Calculated properties

| Crystal | Space group | Theory | Remark | Result |
|---|---|---|---|---|
| ScGaN₂ | Pna2₁ | GGA-PBE | - | cell volume 209.0 Å³; number of atoms in the cell 16; volume per atom 13.06 Å³ |
| Tb₂Co₂In | P4/mbm | GGA-PBE | - | cell volume 200.8 Å³; number of atoms in the cell 10; volume per atom 20.08 Å³ |
| Gd₃Ni | Pnma | GGA-PBE | - | cell volume (16 atoms) 429.8 Å³ |
| In₂AlSb₃ | C222₁ | PET-OMAD-S+D3(BJ) (machine-learned potential) | - | cell volume (Z = 4) 755.4 Å³ |
| stibnite Sb₂S₃ | Pnma | r2SCAN+rVV10 | - | cell volume (Z = 4) 494.2 Å³ |
| Ta₆FeSb₂ | P6̄2m | HSE | - | cell volume 160.1 Å³; number of formula units Z 1 |
| BaAl₂HfO₆ | I4̄2m | revTPSS | - | cell volume (Z = 2) 214.5 Å³ |
| KGaSiS₄ | I4̄ | r2SCAN+D3(BJ) | - | cell volume 339.4 Å³; number of formula units Z 2 |
| Ba₂Sr₂IrS₆ | R32 | MACE-MPA-0 (machine-learned potential) | - | cell volume (hexagonal axes, 66 atoms) 1752 Å³ |
| LiInTe₂ | P3̄m1 | r2SCAN+rVV10 | - | cell volume (Z = 1) 107.2 Å³ |
| Zr₂AlN₃ | Immm | r2SCAN-L | - | cell volume (Z = 2) 132.1 Å³; volume per atom 11.01 Å³ |
| LaGa3Al4 | P4/mmm | GGA-PBEsol | - | cell volume 156.3 Å³; number of formula units Z 1; volume per atom 19.54 Å³ |
| Ba₄Cd | I4/m | GGA-PBEsol | - | cell volume 487.5 Å³; number of formula units Z 2 |
| NdBO₃ | P1̄ | r²SCAN | - | cell volume 244.4 Å³; number of formula units Z 4 |
| Tl2Mn3S4 | Ibam | r2SCAN+rVV10 | - | cell volume (36 atoms) 823.7 Å³; volume per atom 22.88 Å³ |
| FeO | Fm3̄m | LDA | - | cell volume (8 atoms) 70.40 Å³ |
| Pd₂Si | P6₃/mmc | LDA | - | cell volume (6 atoms) 81.64 Å³ |
| In₃B₂As₅ | I4̄m2 | GGA-PBEsol | - | cell volume 430.5 Å³; number of formula units Z 2 |
| Mg₅PdAu₂ | Pbam | r²SCAN | - | cell volume (Z = 2) 285.6 Å³ |
| CaNi₅Cu₇ | Imm2 | r²SCAN | - | cell volume 321.9 Å³; number of atoms in the cell 26 |
| Zn₃InAlSe₅S | R3 | GGA-PBEsol | - | cell volume (hexagonal axes, Z = 3) 772.8 Å³; volume per atom 23.42 Å³ |
| C8H10O8 | P21/c | r2SCAN+rVV10 | - | cell volume 443.0 Å³; number of atoms in the cell 52; volume per atom 8.520 Å³ |
| TiSnSe₄O₁₂ | P1̄ | r²SCAN | - | cell volume (18 atoms) 260.6 Å³ |
| alpha-NaAlH₄ | - | r²SCAN | - | cell volume (24 atoms) 266.6 Å³ |
| Ta₈AlGaGe₂ | P422 | r²SCAN | - | cell volume (12 atoms) 201.4 Å³; volume per atom 16.78 Å³ |
| orthorhombic Ba₂SiO₄ | - | r²SCAN | - | cell volume (28 atoms) 447.7 Å³ |
| NbMo₂Co₂B₅ | Cmcm | r²SCAN | - | cell volume 377.2 Å³; number of formula units Z 4 |
| Ba₂Y₂AgAuSe₂Te₄ | Amm2 | GGA-PBEsol | - | cell volume (24 atoms) 691.2 Å³; volume per atom 28.80 Å³ |
| Pd₃Bi | Cmcm | r²SCAN | - | cell volume (32 atoms) 552.3 Å³; volume per atom 17.26 Å³ |
| SrZnTi₂N₄ | P4mm | MACE-MPA-0+D3(BJ) (machine-learned potential) | - | cell volume (8 atoms) 105.4 Å³ |
| SmPt₂Zn₂ | P4/mmm | SevenNet-0 (machine-learned potential) | doubtful: it relaxed to a cell whose proportions differ from the given one's by over 8% | cell volume 95.51 Å³; number of atoms in the cell 5; volume per atom 19.10 Å³ |
| NaGaH₄ | Cmcm | r2SCANh | - | cell volume (24 atoms) 312.0 Å³ |